First-principles data

Within r²SCAN+rVV10, Mo4S3Se3Te2 (P3m1) is found to have a density of 6.535 g/cm³, a mean distance to the nearest neighbour of 2.512 Å, a lattice constant a of 3.309 Å, a lattice constant c of 26.05 Å and a mean distance from the Mo site to its first shell of neighbours of 2.517 Å.
Ag1 Sc1 Se5 Zn3 (No. 31) was studied in r²SCAN+rVV10, where its density equals 5.53 g/cm³, its energy above competing phases equals 49 meV/atom and its cohesive energy equals 3.56 eV/atom.
Ge2 N2 Sr3 (No. 11) was studied in r2SCAN, where its density equals 4.63 g/cm³, its energy above competing phases equals -11 meV/atom, its cohesive energy equals 4.06 eV/atom and its states at Fermi level equals 0.15 per eV per atom.
YCu (Pm-3m) was studied in r²SCAN+rVV10, where its density equals 6.18 g/cm³, its energy above competing phases equals 17 meV/atom, its cohesive energy equals 4.45 eV/atom and its states at Fermi level equals 0.53 per eV per atom.